* LiLa₄CoO₈ (lithium lanthanum cobalt oxide) (Cmmm): r²SCAN+U average on-site force constant of Li 86 N/m, average on-site force constant of La 184 N/m, average on-site force constant of Co 434 N/m, average on-site force constant of O 145 N/m
* SrNiZn₂ intermetallic (R3̄m): DFT-r2SCAN B0 59 GPa
* Au₄MoTe₄ (gold molybdenum telluride) (P1): r²SCAN+rVV10 mass density 10.83 g/cm^3, E_compound − E_competing phases 75 meV per atom, E_coh 3.54 eV per atom, total density of states (TDOS) at EF 0.26 per eV per atom
* Sc₅Mg₂Pd₂Pt intermetallic (P4/mbm): DFT-r2SCAN distance between the nearest scandium and palladium atoms 2.68 Å, distance between the nearest scandium and platinum atoms 2.82 Å, distance between the nearest magnesium and palladium atoms 3.03 Å
* Sr₂Ag₄Sn₃Ge (strontium silver tin germanide) (P4̄m2): DFT-r2SCAN bare intraband plasma frequency ħω_p 5.08 eV, smallest eigenvalue of the unscreened plasma frequency tensor 4.37 eV, lowest bulk plasmon energy 11.71 eV, plasmonic quality factor −ε1/ε2 at 633 nm 1.1, solar absorptivity of the opaque material 35 %, visible light transmittance of a 10 nm film 54 %
* ordered Ga₀.₅Al₀.₅Sb (I4̄2d), at 600 K: r²SCAN+rVV10 ω at 50% κph accumulation 33 1/cm, ω at 90% κph accumulation 75 1/cm
* Ag₂Cu₂F₅ (silver copper fluoride) (Imma): r²SCAN+U E_above_hull 122 meV per atom, mass density 6.33 g/cm^3
* Pb₆S₅Se (P3̄m1), nitrogen replacing sulfur (site 2 of 3), 1 in 15: DFT-HSE06 (remark: doubtful) net magnetic moment of the simulation cell (spin only) 1 μB, largest atomic spin magnetic moment 0.152 μB
* Ag₂OF (Imma): DFT-r2SCAN bare plasma frequency ωpl 0.30 eV, Fermi-surface rms average of vF 1.35 ×10⁵ m/s, interconnect figure of merit ρλ 837 ×10⁻¹⁶ Ω m², ωp,min 0.20 eV, maximum Drude plasma frequency 0.37 eV, product of resistivity and electron mean free path along the most favourable axis 541 ×10⁻¹⁶ Ω m²
* AgCd2InSe4 (I-42m), F on Se's site, in the growth that favours it most: r²SCAN+rVV10 with HSE06 band edges (remark: further charges may be stable) midgap formation energy 1.25 eV
* antiperovskite Nd₃InC: DFT-r2SCAN average Bader volume per Nd atom 23.3 Å³, average Bader volume per In atom 46.9 Å³, average Bader volume per C atom 18.3 Å³
* Co₅Al₂Te₃ (cobalt aluminum telluride) (P3̄m1): r²SCAN+rVV10 (remark: the magnetic order is undecided) magnetization M 0.27 μ_B/atom
* V₃Mo₂Sn intermetallic (Cmmm): DFT-r2SCAN mean separation ⟨d⟩ between vanadium and its 8 closest neighbors 2.704 Å
* Ruddlesden-Popper K₃Ni₂F₇: GW (G0W0@r²SCAN) theoretical minimum direct band gap 7.27 eV, theoretical band gap with SOC 7.11 eV, QP weight at the VBM 0.71, CBM quasiparticle weight Z 0.87
* Rb₆ZnCl₈ (rubidium zinc chloride) (R3̄): DFT-HSE06 theoretical minimum direct band gap 5.78 eV, theoretical band gap with SOC 5.71 eV
* La₃Ni₄Ge₄ (lanthanum nickel germanide) (Immm), (010) surface plane, outermost layer La₃Ni₄Ge₄, subsurface La₃Ni₄Ge₄: DFT-r2SCAN surface formation energy 1.37 J/m2
* AgSbF₆ (Ia3̄), strontium replacing silver: r²SCAN with HSE06 band edges unpaired-spin count for q = +1 0.00, unpaired-spin count for q = 0 1, unpaired-spin count for q = -1 0.00
* C₁₈H₁₀N₂S₂ (Pmn2₁): r²SCAN+rVV10 volume per atom 10.4 Å³/atom
* ZnInAlSe₄ (zinc indium aluminum selenide) (I4̄), CB electrons: HSE06+SOC thermoelectric power at 300 K and a carrier density of 1e+18 cm⁻³ -284 μV/K, thermoelectric power at 300 K and a carrier density of 1e+19 cm⁻³ -115 μV/K, thermoelectric power at 300 K and a carrier density of 1e+20 cm⁻³ -31 μV/K
* NbPt5Cu (P4/mmm): DFT-r2SCAN bare intraband plasma frequency ħω_p 4.36 eV, smallest eigenvalue of the unscreened plasma frequency tensor 3.80 eV, solar absorptivity of the opaque material 41 %, visible light transmittance of a 10 nm film 10 %, energy width ΔE of the hyperbolic window 0.00 eV, mean imaginary dielectric constant ε₂ due to interband transitions at wavelengths of 800 to 2500 nm 30
* TaWSe₂Te₂ (P3m1): rev-vdW-DF2 wavenumber of the lowest-lying optical phonon at the Brillouin zone centre (negative if imaginary) 18.08 1/cm
* Y₂CuAl₇ intermetallic (P4mm): DFT-r2SCAN D(EF) 0.34 per eV per atom
* P₂S₃ (Pnma): HSE12 theoretical band gap Eg 1.60 eV
* Ca₂La₂Co intermetallic (P4/mmm): DFT-r2SCAN (remark: metallic, and in good metals electrons carry most of the heat) Pugh ratio (K/G) 1.76, longitudinal sound velocity vL 3.60 km s⁻¹, shear sound velocity 2.05 km s⁻¹, average elastic wave velocity vm 2.28 km s⁻¹, Debye temperature 209 K, κph,min 0.41 W/mK